Computed values

o-HfO2 (Pca21, orthorhombic), Ta_Hf-Al_Hf; HSE06 (remark: some electrons of Al_Hf–Ta_Hf(-3) may be the host's own); binding energy (positive if they attract) (Al_Hf(-1) + Ta_Hf(-2) → Al_Hf–Ta_Hf(-3)): -0.04 eV